[PET-OMat-S (machine-learned potential)] Cs2VCl5Br (I4mm): cell volume = 601.5 Å³, number of atoms in the cell = 18
[r²SCAN+D4] hafnium disulfide (R-3m): cell volume (hexagonal axes, Z = 3) = 209.6 Å³
[EAM (force field)] ZrTi2 (P-6m2): cell volume (Z = 1) = 59.11 Å³
[PBEsol] Zr2CO (P4mm): cell volume (12 atoms) = 146.9 Å³